DFT results

* rutile germania (space group P4_2/mnm): PBEsol unit cell volume (Z = 2) 56.61 Å³
* YMgPd2In4 (space group Amm2): r2SCAN unit cell volume (Z = 2) 343.2 Å³, volume per atom 21.45 Å³
* tetragonal Ti2ZnO4 (space group P4_12_12): r2SCAN unit cell volume (Z = 4) 303.5 Å³, volume per atom 10.84 Å³
* tetragonal Mg3AgFe2 (space group P4/mmm): MACE-MPA-0 (machine-learned potential) unit-cell volume (Z = 1) 97.95 Å³
* monoclinic Sn3CuAu2 (space group C2/m): PET-OMAD-S (machine-learned potential) cell volume V 505.5 Å³, number of formula units Z 4
* orthorhombic Mo6Ta5Hf (space group Immm): PET-MAD-S 1.6 (machine-learned potential) volume of the conventional unit cell (Z = 2) 408.6 Å³
* monoclinic PdB (space group P2_1/m): r2SCAN volume of the unit cell (Z = 24) 531.8 Å³
* tetragonal Sn2YLi (space group I4/mmm): PBEsol volume of the conventional unit cell (8 atoms) 185.4 Å³